triclinic IrMnB₂P₂ (P1)
functional: PET-OMat-S (machine-learned potential)
remark: doubtful: this method may have relaxed the cell to another structure than the given one
cell volume (6 atoms): 68.06 Å³

Pt3Ni4 (R3)
functional: HSE06
cell volume (hexagonal axes, Z = 3): 281.2 Å³
volume per atom: 13.39 Å³

orthorhombic SnHf₂Ca₂Cl₅ (Immm)
functional: PBEsol
cell volume: 463.8 Å³
number of formula units Z: 2

In3BSbAs3 (Amm2)
functional: r2SCAN
cell volume (16 atoms): 413.0 Å³